Task: estimate the DFT (r2SCAN) result for orthorhombic perovskite ZrSrO3 [Pnma, No. 62].
Answer: elastic constant (C44) 87.8 GPa, elastic constant (C55) 93.2 GPa and elastic constant (C66) 94.0 GPa

Task: estimate the DFT (r2SCAN) result for a random alloy of MgGe0.75Si0.25As2 [I-42d].
Answer: volume 24.3 Å³/atom

Q: What does DFT (r2SCAN) give for In3RuSc3Si2 [P-62m, No. 189]?
A: The plasma frequency is 2.43 eV, the rms Fermi velocity is 3.78 ×10⁵ m/s, the resistivity times mean free path is 33.2 ×10⁻¹⁶ Ω m², the lowest plasma frequency is 2.31 eV, the highest plasma frequency is 2.67 eV and the resistivity times mean free path along best axis is 26.0 ×10⁻¹⁶ Ω m².

Task: estimate the DFT (r2SCAN) result for Pd6SrAs2 [P4/mmm, No. 123].
Answer: bulk modulus 79 GPa

Q: What does r2SCAN+U give for VCaF5 [C2/c, No. 15]?
A: The calculated least direct gap is 1.88 eV.

Task: estimate the DFT (r2SCAN) result for PbInN [P4/nmm].
Answer: lowest optical phonon at the zone centre (negative if imaginary) -203.3 cm⁻¹

Task: estimate the DFT (r2SCAN) result for CoMn3 [Cmcm, No. 63].
Answer: interband ε2 (0.5 eV) 32, interband ε2 (0.75 eV) 29, interband ε2 (1 eV) 33, interband ε2 (1.25 eV) 32, interband ε2 (1.5 eV) 25 and interband ε2 (2 eV) 26

Q: What does PET-OMat-S (machine-learned potential) give for PbNiCu2O4 [P2/m, No. 10] (remark: not the ground state)?
A: The lowest optical phonon at the zone centre (negative if imaginary) is 66.92 cm⁻¹.